Simulation summary

r2SCAN+U run on WO3 (Pmn21) finished: magnetic moment = 0.00 μB per formula unit
AM05 run on Hf2MnPt9 (P4/mmm) (remark: other calculations of this phase find no net moment) finished: magnetic moment = 4.42 μB per formula unit
r2SCAN run on intermetallic BaAg4Ga2 (Cmmm, orthorhombic) finished: magnetic moment = 0.00 μB per formula unit
PBE run on intermetallic TiNbCo (Fmmm, orthorhombic) finished: magnetic moment = 0.00 μB per formula unit
PBE run on hafnium tungsten titanium oxide (HfWTiO6) (Imm2, orthorhombic) (remark: doubtful; another spin order may be lower) finished: magnetic moment = 2.00 μB per formula unit
r2SCAN run on Nd2PdPb (I4/mmm) (remark: 4f moments left out; the magnetic order is undecided) finished: magnetic moment = 0.3 μB per formula unit
r2SCAN+rVV10 run on cesium iron sulfide (Cs4FeS5) (P-1, triclinic) finished: magnetic moment = 0.00 μB per formula unit
PBEsol run on intermetallic MnZn (Pm-3m, cubic) (remark: other calculations of this phase find no net moment) finished: magnetic moment = 2.79 μB per formula unit
r2SCAN run on Pd5HgSb (P4/mmm) finished: magnetic moment = 0.00 μB per formula unit
PBEsol run on MnCdPI (P3m1, trigonal) (remark: another spin order may be lower) finished: magnetic moment = 3.97 μB per formula unit
r2SCAN run on GaSiBO5 (C2/c) finished: magnetic moment = 0.00 μB per formula unit
PBE run on LiCrSSe (R3m) (remark: another spin order may be lower) finished: magnetic moment = 3.0 μB per formula unit
PBEsol run on iron nitride (FeN4) (P-1, triclinic) finished: magnetic moment = 0.10 μB per formula unit
r2SCAN run on MgZnO2 (P3m1) finished: magnetic moment = 0.00 μB per formula unit
rVV10 run on cadmium manganese bromide (CdMn2Br6) (P-31m, trigonal) (remark: other calculations of this phase find no net moment) finished: magnetic moment = 10.00 μB per formula unit
r2SCAN run on lanthanum nickel oxide (LaNiO3) (Pnma, orthorhombic) finished: magnetic moment = 1.0 μB per formula unit